First-principles data

Crystal  Symmetry  System  Functional  Remark  Result
trigonal NbMoC  No. 156  -  r²SCAN  -  shear modulus G 144 GPa; elastic modulus 362 GPa
orthorhombic BaSrSiO₄(001)  No. 62  -  r²SCAN  -  surface ionization potential 4.47 eV
InNbO₃  -  nanosheet  r²SCAN  -  ionization potential 5.88 eV
triclinic C₉H₁₀NO₉Tb  No. 2  -  r2SCAN+rVV10 shifted to the HSE06 gap  -  refractive index n at 19° from [100] (λ = 589 nm) 1.59; 589 nm refractive index for polarization 30° off the c-axis 1.76; principal refractive index at 589 nm (11° from b) 1.88
monoclinic ZrMo₅  No. 12  -  r²SCAN  -  n(Zr 4d) per atom summed over filled states 3.1; DOS-weighted average of E − EF over occupied Zr 4d states -2.15 eV; n(Mo 4d) per atom summed over filled states 5.2; DOS-weighted average of E − EF over occupied Mo 4d states -2.46 eV
rhombohedral CuInS₂  No. 160  -  r2SCAN with spin–orbit coupling  The undoped crystal's own electrons and holes change the coefficient by 10 μV/K or more up to 10²⁰ per cm³ at 300 K, up to 10²⁰ at 600 K and up to 10²¹ at 900 K, and the second set's often at heavier doping and lower temperature too. Those values, of which some even have their sign reversed, hang on the overlap, and on giving electrons and holes the same relaxation time. r2SCAN can close a real gap. HSE06 gives these bands a gap of 0.02 eV  undoped Seebeck coefficient at 300 K in the density-of-states scattering model -124 μV/K; undoped Seebeck coefficient at 600 K in the density-of-states scattering model -118 μV/K; undoped Seebeck coefficient at 900 K in the density-of-states scattering model -98 μV/K
orthorhombic KBeScS₃  No. 63  -  r²SCAN  -  E above hull 11 meV/atom; cohesive energy (E_coh) 4.67 eV/atom; density 2.46 g/cm^3
tetragonal LaNiPdSnAs  No. 129  -  r²SCAN  -  bare intraband plasma frequency ħω_p 3.60 eV; lowest bare plasma energy over all polarisations 1.79 eV; lowest plasmon energy 13.68 eV; −Re(ε)/Im(ε) at a wavelength of 633 nm 0.22; percentage of solar radiation absorbed by an opaque slab 43 %; visible light transmittance of a 10 nm film 33 %